Simulation summary

| crystal | space group | system | theory | result |
|---|---|---|---|---|
| calcium palladium fluoride (CaPd₂F₆) | C2/c | - | r²SCAN | electron density-of-states effective mass 5.7 mₑ; effective density of states in the conduction band at room temperature 3.4e+20 cm^-3; energy separation between the two lowest conduction bands 0.03 eV; hole mass 2.4 mₑ; m*_DOS,h 5.2 mₑ; VB effective density of states at room temperature 2.9e+20 cm^-3 |
| barium lanthanum arsenide (BaLa₂₄As₂₃) | I4/mmm | (112) surface plane | r2SCAN+rVV10 | surface formation energy 0.92 J m-2 |
| barium ruthenium indium phosphide (BaRuInP) | P4/nmm | - | r2SCAN+rVV10 | ε2 at 0.5 eV excluding the intraband (Drude) term 22; ε2 at 0.75 eV excluding the intraband (Drude) term 32; ε2 at 1 eV excluding the intraband (Drude) term 23; ε2 at 1.25 eV excluding the intraband (Drude) term 18; ε2 at 1.5 eV excluding the intraband (Drude) term 15; ε2 at 2 eV excluding the intraband (Drude) term 8.9 |
| sodium mercury indium bromide (NaHgInBr₆) | P312 | - | PET-OMat-S+D3(BJ) (machine-learned potential) | ΔHf -1.11 eV/atom |
| strontium molybdenum trioxide | P2₁/m | - | r2SCAN+U | RMS atomic displacement (O, a axis, 298 K) 0.090 Å; b-axis RMS displacement of O at 298 K 0.088 Å; rms vibrational amplitude of oxygen in the c direction at 298 K 0.086 Å |
| ZnMg₃NaPAs₂ | Pmm2 | - | HSE06 | calculated E_gap 1.33 eV |
| C₁₀H₈Br₂N₂Pd | C2/c | - | r2SCAN+rVV10 | E_hull 240 meV/atom; cohesive energy 4.98 eV/atom; crystal density 2.66 g/cc |
| Ba-Pd-Ag compound Ba₂PdAg | P4/mmm | - | r²SCAN | plasma energy ħω_p 4.02 eV; rms electron group velocity at EF 5.90 ×10⁵ m/s; ρλ 19.5 ×10⁻¹⁶ Ω m²; minimum unscreened plasma frequency 3.86 eV; maximum plasma energy ħω_p 4.09 eV; figure of merit ρλ along the optimal transport axis 18.4 ×10⁻¹⁶ Ω m² |